DFT results

Task: estimate the SevenNet-0 (machine-learned potential) result for NiPd in R-3m, #166.
Answer: volume of the unit cell (hexagonal axes) 80.65 Å³ and number of formula units Z 3

Task: estimate the DFT-LDA result for HfTiMoZn in P4mm, #99.
Answer: volume of the unit cell (Z = 1) 63.79 Å³ and volume per atom 15.95 Å³

Q: What does DFT (PBEsol) give for YSi2NbO8 in I-4?
A: The volume of the unit cell is 237.7 Å³ and the number of formula units Z is 2.

Q: What does MACE-MPA-0 (machine-learned potential) give for HfSnGe₂O₈ in P2/m, #10?
A: The volume of the unit cell (12 atoms) is 133.9 Å³.